Simulation summary

Q: What does SevenNet-0 (machine-learned potential) give for Pd2Ni3 in I4/mmm (remark: doubtful: it relaxed to a cell whose proportions differ from the given one's by over 8%)?
A: The volume of the conventional unit cell (10 atoms) is 127.8 Å³.

Task: estimate the rVV10 result for Ti6ZnGa in Pm-3.
Answer: unit cell volume 130.6 Å³ and number of atoms in the cell 8

Task: estimate the DFT (PBE) result for YCu4In in F-43m.
Answer: volume of the conventional unit cell 381.8 Å³ and number of atoms in the cell 24

Q: What does PET-OMat-S (machine-learned potential) give for HfMnCoRh in F-43m?
A: The unit cell volume is 238.4 Å³ and the number of formula units Z is 4.

Task: estimate the SevenNet-l3i5 (machine-learned potential) result for indium metal in C2/m (remark: doubtful: it relaxed to a cell whose proportions differ from the given one's by over 8%).
Answer: conventional cell volume (2 atoms) 55.74 Å³

Task: estimate the r2SCAN meta-GGA result for Pb3CdS4 in Pmmm.
Answer: unit cell volume 200.6 Å³ and number of atoms in the cell 8

Task: estimate the DFT-LDA result for Sc2TlInSe4 in P2/m.
Answer: conventional cell volume (8 atoms) 189.6 Å³ and volume per atom 23.70 Å³

Task: estimate the DFT (PBE) result for B20 cobalt monosilicide.
Answer: conventional cell volume 87.59 Å³, number of atoms in the cell 8 and volume per atom 10.95 Å³

Task: estimate the r2SCAN+rVV10 result for Sc4CSeS2 in I4/mmm.
Answer: conventional cell volume 273.6 Å³ and number of formula units Z 2

Q: What does HSEsol give for Ta5WRu4 in P4/mmm?
A: The volume of the conventional unit cell (Z = 1) is 155.3 Å³.

Q: What does PBE+D3 give for BiI3 in P-31m?
A: The unit-cell volume is 362.0 Å³ and the number of atoms in the cell is 8.

Q: What does r2SCAN meta-GGA give for Er2RuZn3 in R-3m?
A: The volume of the conventional unit cell (hexagonal axes) is 316.8 Å³ and the number of formula units Z is 3.

Q: What does DFT (PBEsol) give for NbPt7 in Fm-3m?
A: The volume of the unit cell (Z = 4) is 487.7 Å³.

Task: estimate the DFT-LDA result for gallium monotelluride in Cm.
Answer: unit cell volume (Z = 4) 233.8 Å³

Task: estimate the SevenNet-l3i5 (machine-learned potential) result for neighborite (sodium magnesium trifluoride).
Answer: unit-cell volume 233.9 Å³ and number of atoms in the cell 20

Task: estimate the r2SCAN meta-GGA result for LaThB2N2 in Amm2.
Answer: unit cell volume 165.4 Å³ and number of formula units Z 2

Q: What does r2SCAN meta-GGA give for TiFeAl2 in P4/mmm?
A: The unit cell volume (Z = 1) is 56.60 Å³.

Task: estimate the r2SCAN meta-GGA result for yttrium orthoscandate in Pm-3m.
Answer: cell volume V (Z = 1) 63.27 Å³

Task: estimate the PBE+U result for Sr4Mn3F14 in P-62m.
Answer: volume of the conventional unit cell 304.9 Å³, number of formula units Z 1 and volume per atom 14.52 Å³

Q: What does HISS give for HfSc3Ga4Sb4 in I4mm?
A: The cell volume V is 525.6 Å³ and the number of atoms in the cell is 24.

Task: estimate the r2SCAN+rVV10 result for C5H14N2O7Se2V in P21.
Answer: conventional cell volume 584.7 Å³, number of atoms in the cell 62 and volume per atom 9.430 Å³

Q: What does HISS+SOC give for BeHg3S4 in P-43m?
A: The unit cell volume (8 atoms) is 175.0 Å³.

Task: estimate the r2SCAN+U result for CuCoF6 in P2/c.
Answer: unit cell volume (Z = 2) 183.8 Å³

Q: What does r2SCAN meta-GGA give for Pb4CdS5 in Immm?
A: The unit cell volume (Z = 2) is 508.0 Å³.